Computed values

Within r2SCAN, Ba2Hf3O8 (space group C2/m) (at 300 K) is found to have a frequency below which heat is carried (50%) of 46 cm-1 and a frequency below which heat is carried (90%) of 133 cm-1.
Within r2SCAN, RhAsS (space group Pca21) (at 600 K) is found to have a frequency below which heat is carried (50%) of 89 cm-1 and a frequency below which heat is carried (90%) of 155 cm-1.
Within r2SCAN, Ag6SiO4(SO4) (space group I41/amd) (at 300 K) is found to have a frequency below which heat is carried (50%) of 39 cm-1 and a frequency below which heat is carried (90%) of 273 cm-1.
Within r²SCAN+U, CsCrV2O7 (space group P2/c) (at 300 K) is found to have a frequency below which heat is carried (50%) of 67 cm-1 and a frequency below which heat is carried (90%) of 295 cm-1.
Within r²SCAN+rVV10, Tl3Sc3PaS8 (space group R-3m) (at 300 K) is found to have a frequency below which heat is carried (50%) of 64 cm-1 and a frequency below which heat is carried (90%) of 238 cm-1.
Hf2N2S (space group P-3m1) (at 300 K) was studied in r2SCAN, where its frequency below which heat is carried (50%) equals 83 cm-1 and its frequency below which heat is carried (90%) equals 203 cm-1.
Cs2NaScP2 (space group Ibam) (at 600 K) was studied in r²SCAN+rVV10, where its frequency below which heat is carried (50%) equals 40 cm-1 and its frequency below which heat is carried (90%) equals 169 cm-1.
Within r²SCAN+rVV10, AuSiF6 (space group P-1) (at 300 K) is found to have a frequency below which heat is carried (50%) of 42 cm-1.
wolframite InTaO4 (space group P2/c) (at 300 K) was studied in r2SCAN, where its frequency below which heat is carried (50%) equals 68 cm-1 and its frequency below which heat is carried (90%) equals 204 cm-1.
Within r²SCAN+rVV10, Gd7CoI12 (space group P1) (at 600 K) is found to have a frequency below which heat is carried (50%) of 21 cm-1 and a frequency below which heat is carried (90%) of 47 cm-1.
Within r²SCAN+U, MgCrF4 (space group C2/c) (at 600 K) is found to have a frequency below which heat is carried (50%) of 74 cm-1 and a frequency below which heat is carried (90%) of 334 cm-1.
CaGe(PO4)2 (space group C2/c) (at 300 K) was studied in r2SCAN, where its frequency below which heat is carried (50%) equals 81 cm-1 and its frequency below which heat is carried (90%) equals 259 cm-1.
BaDyCuTe3 (space group Cmcm) (at 300 K) was studied in r²SCAN+rVV10, where its frequency below which heat is carried (50%) equals 34 cm-1 and its frequency below which heat is carried (90%) equals 89 cm-1.
AlSiP3 (space group Pnma) (at 300 K) was studied in r2SCAN, where its frequency below which heat is carried (50%) equals 81 cm-1 and its frequency below which heat is carried (90%) equals 220 cm-1.
ZnGa2Se3S (space group P1) (at 300 K) was studied in r2SCAN, where its frequency below which heat is carried (50%) equals 42 cm-1 and its frequency below which heat is carried (90%) equals 72 cm-1.
MoTeSe (space group R3m) (at 300 K) was studied in r²SCAN+rVV10, where its frequency below which heat is carried (50%) equals 58 cm-1 and its frequency below which heat is carried (90%) equals 106 cm-1.
SrCaZnP2 (space group Cmc21) (at 600 K) was studied in r2SCAN, where its frequency below which heat is carried (50%) equals 52 cm-1 and its frequency below which heat is carried (90%) equals 141 cm-1.
Nb2AlC MAX phase (space group P63/mmc) (at 300 K) was studied in r2SCAN, where its frequency below which heat is carried (50%) equals 158 cm-1 and its frequency below which heat is carried (90%) equals 231 cm-1.
Within r²SCAN+rVV10, SrIn2As2 (space group P63/mmc) (at 300 K) is found to have a frequency below which heat is carried (50%) of 48 cm-1 and a frequency below which heat is carried (90%) of 112 cm-1.
Within r2SCAN, KCaBe2(BO3)2F (space group P-31c) (at 600 K) is found to have a frequency below which heat is carried (50%) of 104 cm-1 and a frequency below which heat is carried (90%) of 626 cm-1.
orthorhombic Ca3Mn2O7 (space group Cmc21) (at 600 K) was studied in r²SCAN+U, where its frequency below which heat is carried (50%) equals 77 cm-1 and its frequency below which heat is carried (90%) equals 365 cm-1.
Within r²SCAN+U, CuNiInF6 (space group P-31c) (at 300 K) is found to have a frequency below which heat is carried (50%) of 50 cm-1 and a frequency below which heat is carried (90%) of 196 cm-1.
Within r²SCAN+rVV10, BaAsS3 (space group P21/c) (at 600 K) is found to have a frequency below which heat is carried (50%) of 26 cm-1 and a frequency below which heat is carried (90%) of 60 cm-1.
Within r²SCAN+U, ZnMnP2O7 (space group P21/c) (at 300 K) is found to have a frequency below which heat is carried (50%) of 57 cm-1 and a frequency below which heat is carried (90%) of 168 cm-1.
Within r²SCAN+U, Bi2CoSnO6 (space group P21/c) (at 300 K) is found to have a frequency below which heat is carried (50%) of 70 cm-1 and a frequency below which heat is carried (90%) of 295 cm-1.
Within r2SCAN, Ce2AuP2O (space group P-1) (at 300 K) is found to have a frequency below which heat is carried (50%) of 35 cm-1 and a frequency below which heat is carried (90%) of 100 cm-1.
SrWON2 (space group Pca21) (at 300 K) was studied in r2SCAN, where its frequency below which heat is carried (50%) equals 73 cm-1 and its frequency below which heat is carried (90%) equals 337 cm-1.
Within r2SCAN, corundum-type Mg4Ta2O9 (at 300 K) is found to have a frequency below which heat is carried (50%) of 69 cm-1 and a frequency below which heat is carried (90%) of 126 cm-1.
Within r2SCAN, Ca2MgO3 (space group P-3m1) (at 600 K) is found to have a frequency below which heat is carried (50%) of 160 cm-1 and a frequency below which heat is carried (90%) of 338 cm-1.
LaCo3Cr4O12 (space group Im-3) (at 600 K) was studied in r²SCAN+U, where its frequency below which heat is carried (50%) equals 80 cm-1 and its frequency below which heat is carried (90%) equals 265 cm-1.
NiAu2GaO6 (space group C2/c) (at 300 K) was studied in r²SCAN+U, where its frequency below which heat is carried (50%) equals 62 cm-1 and its frequency below which heat is carried (90%) equals 132 cm-1.
Within r2SCAN, CaSnN2 (space group R-3m) (at 600 K) is found to have a frequency below which heat is carried (50%) of 112 cm-1 and a frequency below which heat is carried (90%) of 270 cm-1.